Computed values

Formula; Space group; Case; Functional; Remark; Result
CoGeTe; Pbca; Br on Te's site, in the growth that favours it most; r2SCAN with HSE06 band edges; -; "formation energy with Fermi level at valence band top (charge +1) 0.86 eV; formation energy with Fermi level at valence band top (charge 0) 1.64 eV"
orthorhombic Ta3N5; -; point defect H(N), Wyckoff position 8f (0, 0.05, 0.12), chemical potentials set by the host's decomposition products; r2SCAN with HSE06 band edges; further charges may be stable; "formation energy with Fermi level at valence band top (charge +2) -1.98 eV; formation energy with Fermi level at valence band top (charge +1) 0.24 eV; formation energy with Fermi level at valence band top (charge 0) 2.47 eV"
2H-WSe2; -; point defect Ti(i), defect formation energy minimized over growth conditions; r2SCAN+rVV10 with HSE06 band edges; further charges may be stable; "formation energy with Fermi level at valence band top (charge +4) 3.00 eV; formation energy with Fermi level at valence band top (charge +3) 2.81 eV; formation energy with Fermi level at valence band top (charge +2) 2.49 eV; formation energy with Fermi level at valence band top (charge +1) 3.36 eV"
Cu2ZnSnS4; I-42m; Al on Sn's site, in the growth that favours it most; r2SCAN with HSE06 band edges; -; "formation energy with Fermi level at valence band top (charge 0) 0.86 eV; formation energy with Fermi level at valence band top (charge -1) 0.94 eV"
BaTe2; I4/mcm; point defect N(Te), defect formation energy minimized over growth conditions; r2SCAN+rVV10 with HSE06 band edges; -; "formation energy with Fermi level at valence band top (charge 0) 4.42 eV; formation energy with Fermi level at valence band top (charge -1) 4.66 eV"
LaZn3As3; Pnma; Zn vacancy, site 4c at 0.43 0.25 0.96, in the growth that favours it most; r2SCAN with HSE06 band edges; -; "formation energy with Fermi level at valence band top (charge 0) 1.09 eV; formation energy with Fermi level at valence band top (charge -1) 1.09 eV; formation energy with Fermi level at valence band top (charge -2) 1.12 eV"
Li3NbO4; I-43m; point defect H(i), defect formation energy minimized over growth conditions; r2SCAN with HSE06 band edges; further charges may be stable; "formation energy with Fermi level at valence band top (charge +1) -2.12 eV; formation energy with Fermi level at valence band top (charge -1) 7.11 eV"
CsKZrS3; C2/c; point defect Cs(K), defect formation energy minimized over growth conditions; r2SCAN+rVV10 with HSE06 band edges; further charges may be stable; formation energy with Fermi level at valence band top (charge 0) 0.46 eV
Ag2HgGeTe2S2; C2; point defect V(Ge), defect formation energy minimized over growth conditions; r2SCAN+rVV10 with HSE06 band edges; -; "formation energy with Fermi level at valence band top (charge +2) 0.90 eV; formation energy with Fermi level at valence band top (charge +1) 1.60 eV; formation energy with Fermi level at valence band top (charge 0) 1.65 eV; formation energy with Fermi level at valence band top (charge -1) 2.47 eV; formation energy with Fermi level at valence band top (charge -2) 3.39 eV; formation energy with Fermi level at valence band top (charge -3) 4.62 eV"
Ga4SnO7; Pmn21; point defect Sn(i), defect formation energy minimized over growth conditions; r2SCAN with HSE06 band edges; further charges may be stable; "formation energy with Fermi level at valence band top (charge +2) -2.45 eV; formation energy with Fermi level at valence band top (charge +1) 1.22 eV; formation energy with Fermi level at valence band top (charge 0) 3.04 eV"
SrMg2S3; P-3m1; point defect Mg(i), defect formation energy minimized over growth conditions; r2SCAN with HSE06 band edges; further charges may be stable; "formation energy with Fermi level at valence band top (charge +2) -2.65 eV; formation energy with Fermi level at valence band top (charge +1) 0.77 eV; formation energy with Fermi level at valence band top (charge 0) 4.27 eV"
AgCuHgSiS4; I-4; point defect Mg(Cu), defect formation energy minimized over growth conditions; r2SCAN with HSE06 band edges; -; "formation energy with Fermi level at valence band top (charge +1) -0.39 eV; formation energy with Fermi level at valence band top (charge 0) 1.06 eV"
kyawthuite (BiSbO4); -; point defect H(i), defect formation energy minimized over growth conditions; r2SCAN with HSE06 band edges; -; "formation energy with Fermi level at valence band top (charge +1) -2.18 eV; formation energy with Fermi level at valence band top (charge -1) 6.01 eV"
AgPO3; P21/c; point defect Cd(Ag), defect formation energy minimized over growth conditions; r2SCAN with HSE06 band edges; -; formation energy with Fermi level at valence band top (charge -1) 5.89 eV
ordered Ga0.5Al1.5O3; P-1; point defect V(Ga), defect formation energy minimized over growth conditions; r2SCAN with HSE06 band edges; further charges may be stable; "formation energy with Fermi level at valence band top (charge +3) 3.82 eV; formation energy with Fermi level at valence band top (charge +2) 4.04 eV; formation energy with Fermi level at valence band top (charge +1) 5.06 eV; formation energy with Fermi level at valence band top (charge 0) 6.14 eV; formation energy with Fermi level at valence band top (charge -1) 8.01 eV; formation energy with Fermi level at valence band top (charge -2) 10.31 eV"
chalcopyrite AgGaS2; I-42d; N on S's site, in the growth that favours it most; r2SCAN with HSE06 band edges; -; "formation energy with Fermi level at valence band top (charge +2) 3.46 eV; formation energy with Fermi level at valence band top (charge +1) 3.27 eV; formation energy with Fermi level at valence band top (charge 0) 2.77 eV; formation energy with Fermi level at valence band top (charge -1) 3.52 eV"
K4Er3ScO8; R-3m; point defect Zr(Er), defect formation energy minimized over growth conditions; r2SCAN with HSE06 band edges; further charges may be stable; "formation energy with Fermi level at valence band top (charge +1) -3.95 eV; formation energy with Fermi level at valence band top (charge 0) 0.66 eV"
double perovskite Ca3WO6; -; point defect F(O), 4e (0.26, 0.73, 0.43), under optimal growth conditions for forming this defect; r2SCAN with HSE06 band edges; further charges may be stable; "formation energy with Fermi level at valence band top (charge +1) -3.02 eV; formation energy with Fermi level at valence band top (charge 0) 0.85 eV"
BaZn2Si2O7; Cmcm; point defect V(Si), defect formation energy minimized over growth conditions; r2SCAN with HSE06 band edges; -; "formation energy with Fermi level at valence band top (charge +2) 2.55 eV; formation energy with Fermi level at valence band top (charge +1) 3.42 eV; formation energy with Fermi level at valence band top (charge 0) 5.26 eV; formation energy with Fermi level at valence band top (charge -1) 7.89 eV; formation energy with Fermi level at valence band top (charge -2) 10.75 eV; formation energy with Fermi level at valence band top (charge -3) 14.86 eV"
YInO3; P63cm; point defect Zr(Y), 2a site (0, 0, 0), most favorable growth conditions for the defect; r2SCAN with HSE06 band edges; -; "formation energy with Fermi level at valence band top (charge +1) -2.55 eV; formation energy with Fermi level at valence band top (charge 0) 0.98 eV"
Ge(TeO3)2; P21/c; Ge on Te's site, in the growth that favours it most; r2SCAN with HSE06 band edges; further charges may be stable; "formation energy with Fermi level at valence band top (charge 0) 2.51 eV; formation energy with Fermi level at valence band top (charge -1) 5.53 eV; formation energy with Fermi level at valence band top (charge -2) 9.52 eV"
SnS2; Fd-3m; point defect Al(Sn), defect formation energy minimized over growth conditions; r2SCAN with HSE06 band edges; -; "formation energy with Fermi level at valence band top (charge +1) 0.68 eV; formation energy with Fermi level at valence band top (charge 0) 1.18 eV; formation energy with Fermi level at valence band top (charge -1) 1.89 eV"
cubic BaZrO3; Pm-3m; point defect Zr(i), defect formation energy minimized over growth conditions; r2SCAN with HSE06 band edges; further charges may be stable; formation energy with Fermi level at valence band top (charge -2) 15.93 eV
Ba2CaAl2P4; C2/m; point defect Ba(Ca), defect formation energy minimized over growth conditions; r2SCAN+rVV10 with HSE06 band edges; -; formation energy with Fermi level at valence band top (charge 0) 1.08 eV